Calculated properties

formula  symmetry  case  method  median free path (heat carriers) [nm]  median speed (heat carriers) [km/s]  median lifetime (heat carriers) [ps]
CuSeO4 (copper(II) selenate)  C2/c, #15  absolute temperature 600 K  r2SCAN  13  2.6  4.5
MgVF4  Cmmm, #65  absolute temperature 300 K  r2SCAN+U  19  3.3  5.6
BiCrWO6  P4_2nm, #102  absolute temperature 600 K  r2SCAN+U  3.9  2.3  1.7
Mg7NiO8  P4/mmm  at 600 K  r2SCAN+U  71  5.7  13
NiInTeO6  P4_2nm, #102  absolute temperature 600 K  r2SCAN+U  10  3.0  3.2
CaLa4Si3O13  P6_3, #173  absolute temperature 300 K  r2SCAN  24  2.9  7.1
Mg3Mn2O8  Cmce, #64  absolute temperature 300 K  r2SCAN+U  39  4.0  10
anti-La2O3-type Mg3Sb2  -  absolute temperature 300 K  r2SCAN+rVV10  7.7  2.0  3.6
Zn2Ni3O8  P6_3mc, #186  absolute temperature 600 K  r2SCAN+U  30  3.4  8.4
Sr2SeS  R-3m, #166  absolute temperature 600 K  r2SCAN+rVV10  17  2.3  6.6
CaNi(CO3)2  R-3  at 600 K  r2SCAN+U  11  3.6  2.3
Ba3AlSb3  Cmce, #64  absolute temperature 300 K  r2SCAN+rVV10  24  1.6  13
FeRhF6  R-3, #148  absolute temperature 300 K  r2SCAN+U  35  3.5  9.6
NbSiO4  I4_1/amd, #141  absolute temperature 600 K  r2SCAN  24  4.5  4.7
MgCr5S8  I-4m2  at 300 K  r2SCAN  100  3.2  30
β-silver metavanadate  Cm, #8  absolute temperature 300 K  r2SCAN  1.6  2.1  0.40